Compound  Symmetry  Case  Theory  Remark  Result
BaAg2GeSe4  I222  -  r2SCAN + spin-orbit coupling  The undoped crystal's own electrons and holes change the coefficient by 10 μV/K or more up to 10¹⁸ per cm³ at 600 K and up to 10¹⁹ at 900 K, and the second set's often at heavier doping and lower temperature too. Those values hang on the gap, and on giving electrons and holes the same relaxation time. r2SCAN usually makes a gap too narrow. HSE06 gives these bands a gap of 0.93 eV  thermopower S (undoped, a direction, 300 K) 144 μV/K; thermopower S (undoped, a direction, 600 K) 53 μV/K; thermopower S (undoped, a direction, 900 K) 21 μV/K; Seebeck coefficient along b at zero doping and T = 300 K 208 μV/K; Seebeck coefficient along b at zero doping and T = 600 K 106 μV/K; Seebeck coefficient along b at zero doping and T = 900 K 76 μV/K
cubic Fe$_{3}$CoBe$_{16}$Si$_{4}$  P-43m, No. 215  double counting: fixed, bands: pbesol, kelvin: 600  PBEsol+DMFT at 600 K with a fixed double counting, paramagnetic  -  gap in the paramagnetic DMFT spectral function 0.0 eV; mass enhancement m*/m from DFT+DMFT 1.23; Sommerfeld coefficient γ per formula unit from DMFT 35.6 mJ/(mol K²); long-lived local magnetic moment (DMFT) 0.18 μ_B; largest DMFT instantaneous local moment m$_{inst}$ along the spin quantisation axis 1.57 μ_B
cubic V$_{3}$Sb(110)/monoclinic As$_{2}$Se$_{3}$(010)  -  -  r2SCAN+rVV10  -  d$_{min}$ (film–substrate) 2.37 Å; interfacial dipole -1.26 eV
Ti$_{2.5}$V$_{2.5}$Se$_{4}$  I4/m, No. 87  random mixed crystal  DFT (r2SCAN)  -  energy of mixing 27.8 meV/atom; regular-solution interaction parameter 0.200 eV per shared site; mass density 5.60 g cm⁻³; relative volume deviation from Vegard's law 0.5 %
tetragonal ScZr$_{2}$InC  P4/mmm, No. 123  -  DFT (r2SCAN)  -  average volume per atom 18.9 Å³ per atom
monoclinic ordered Cs$_{2}$Cd$_{0.5}$Zn$_{0.5}$Sn  C2/m, No. 12  -  DFT (r2SCAN)  -  calculated minimum direct band gap 0.65 eV; bandgap calculated with spin–orbit coupling (SOC) 0.65 eV
tetragonal ordered MgTe$_{0.75}$S$_{0.25}$  P-4m2, No. 115  -  r2SCAN+rVV10  -  shear modulus 14 GPa; Young's modulus 38 GPa
RuPd3Pt4  I4/mmm  -  DFT (r2SCAN)  -  average volume per atom 15.0 Å³ per atom
rhombohedral tribarium tungstate (Ba$_{3}$WO$_{6}$)  R-3, No. 148  for T = 300 K  DFT (r2SCAN)  -  cubic anharmonic force as a percentage of the harmonic force at classical thermal displacements 17; 100 × τ$_{4ph}$⁻¹/τ$_{total}$⁻¹ for heat-carrying modes 5; coherences' conductivity κ$_{C}$ as a percentage of total lattice thermal conductivity 12
tetragonal Nb$_{3}$Ru$_{4}$Cu  I4/mmm, No. 139  -  DFT (r2SCAN)  -  a 4.422 Å; cell parameter along the c axis 12.30 Å; mass density 10.31 g cm⁻³; ⟨d$_{NN}$⟩ 2.639 Å
tetragonal Sr$_{5}$Mg$_{4}$Ag  P4/mmm, No. 123  -  DFT (r2SCAN)  -  reflectivity at 450 nm 59 %; reflectivity at 550 nm 55 %; reflectivity at 633 nm 47 %; reflectivity at 650 nm 46 %
orthorhombic TaMnB$_{3}$  Cmcm, No. 63  -  DFT (r2SCAN)  -  maximum ρλ over the transport axes 30.5 ×10⁻¹⁶ Ω m²
trigonal TlCrTe$_{2}$  P-3m1, No. 164  -  r2SCAN+rVV10  -  DOS at E$_{F}$ with SOC 0.18 per eV per atom
tetragonal Hf$_{5}$Fe$_{3}$  P4/mmm, No. 123  -  DFT (r2SCAN)  -  lightness (L*) 76; CIELAB a* (+ red, − green) 4; CIELAB yellow-blue coordinate b* 3; C* value in CIELAB color space 5
Sr3Cr(BO3)3  R-3  at 300 K  r2SCAN+U  -  phonon frequency below which 50% of the heat is carried 60 cm-1; phonon frequency below which 90% of the heat is carried 152 cm-1
CsGa4O(OH)3F8  Cm  (10-1) surface  DFT (r2SCAN)  -  specific surface energy 0.54 J/m²